Computed values

| compound | symmetry | system | method | computed band gap [eV] | experiment |
|---|---|---|---|---|---|
| Cu3Ni | No. 25 | cell parameters taken from Cu3Al | HSEsol | 0.00 | unstrained Cu0.75Ni0.25 (alloy, Fm-3m): band gap 0 eV (metallic, no gap) |
| Ta2Si | No. 164 | ε_biax = -2% in the (10-10) plane | HISS | 0.00 | unstrained Ta2Si (I4/mcm): band gap 0 eV (metallic, no gap) |
| Hf4CO3 | No. 221 | - | LDA | 0.00 | - |
| Zr3SnO8 | No. 3 | - | G0W0 with spin-orbit coupling | 5.68 | - |
| AmI2·2H2O | No. 15 | - | r2SCAN | 1.22 | - |
| InAl2NP2 | No. 44 | - | HSE06 | 1.77 | - |
| Sc4RhPd2Ga(10-10) surface | No. 166 | 4.0 Å thick film | HSE06 | 0.00 | - |
| ZnTaNbO6 | No. 18 | - | HSE06 | 5.08 | - |